Computed values

Q: What does r²SCAN+rVV10 give for Zr₂NiSe₆ (space group C2/m, No. 12)?
A: The layer spacing in the crystal is 6.57 Å and the shortest contact between layers is 3.58 Å.